Calculated properties

PBEsol gives HfZr2NbO8 (I-4) a cell volume (24 atoms) of 261.5 Å³ and a volume per atom of 10.90 Å³.
r2SCAN gives MgZn2-type Al2Hf a cell volume of 204.3 Å³ and a number of formula units Z of 4.
r2SCAN+D4 predicts that phosphonitrile chloride (No. 73) has a cell volume (Z = 8) of 726.7 Å³.
HSE06 gives TiSrSi2O7 (No. 63) a cell volume of 552.2 Å³ and a number of atoms in the cell of 44.
r2SCAN gives Sr23PtNb4O32 (Cm) a cell volume of 2080 Å³ and a number of atoms in the cell of 120.
r2SCAN gives OsCuLaSrO6 (No. 1) a cell volume of 124.2 Å³ and a number of formula units Z of 1.
r2SCAN+rVV10 predicts that AcHO (No. 166) has a cell volume (hexagonal axes) of 315.5 Å³ and a number of atoms in the cell of 18.
r2SCAN+rVV10 predicts that AuFeSe2 (No. 72) has a cell volume of 361.9 Å³ and a number of atoms in the cell of 16.